Agᵢ in rhombohedral ordered In₁.₅Al₀.₅O₃ (R3̄) was studied in r²SCAN, against HSE06's band edges, where its deepest defect level measured from the nearest band edge equals 1.03 eV.